[HSE06] monoclinic IrO8P2Tl (C2/m): magnitude of the largest Ir magnetic moment within atomic spheres = 0.83 Bohr magnetons
[HSE06] monoclinic FeO3 (C2/m): magnitude of the largest Fe magnetic moment within atomic spheres = 3.15 Bohr magnetons, magnitude of the largest O magnetic moment within atomic spheres = 0.55 Bohr magnetons
[HSE06] tetragonal IrMnO6Sr2 (I4/m): magnitude of the largest Mn magnetic moment within atomic spheres = 3.30 Bohr magnetons, magnitude of the largest Ir magnetic moment within atomic spheres = 0.90 Bohr magnetons, magnitude of the largest O magnetic moment within atomic spheres = 0.21 Bohr magnetons
[HSE06] orthorhombic CoF5FrOTi (Imma): magnitude of the largest Co magnetic moment within atomic spheres = 2.64 Bohr magnetons
[HSE06] monoclinic F11FeNaZr2 (C2/m): magnitude of the largest Fe magnetic moment within atomic spheres = 3.48 Bohr magnetons
[HSE06] EuMo(PO4)2 (P-1): magnitude of the largest Eu magnetic moment within atomic spheres = 6.32 Bohr magnetons, magnitude of the largest Mo magnetic moment within atomic spheres = 1.45 Bohr magnetons
[HSE06] cubic Ba2NiO6Ta (Fm-3m): magnitude of the largest Ni magnetic moment within atomic spheres = 1.38 Bohr magnetons
[HSE06] monoclinic CrLaO6Sb (Cc): magnitude of the largest Cr magnetic moment within atomic spheres = 1.69 Bohr magnetons
[HSE06] FeF3 (P6/mmm): magnitude of the largest Fe magnetic moment within atomic spheres = 4.13 Bohr magnetons, magnitude of the largest F magnetic moment within atomic spheres = 0.16 Bohr magnetons [experimental value: ordered moment = 4.07 μB (hexagonal tungsten bronze, for Fe, neutron diffraction)]
[HSE06] monoclinic In2S8Ti3 (C2/m): magnitude of the largest Ti magnetic moment within atomic spheres = 0.72 Bohr magnetons
[HSE06] FeTiF6 (P-1): magnitude of the largest Fe magnetic moment within atomic spheres = 3.48 Bohr magnetons
[HSE06] triclinic Br6CsCuIn (P1): magnitude of the largest Cu magnetic moment within atomic spheres = 0.56 Bohr magnetons